Simulation summary

LiHg2TlTe4 (P1) by DFT-r2SCAN (remark: doubtful: it includes the strain energy of another functional's geometry) => ΔE vs. I-42m order 2.791 meV atom⁻¹